{"compound": "LuOI", "space_group": "No. 129", "method": "r2SCAN+D4", "total magnetic moment [μB per formula unit]": 0.00}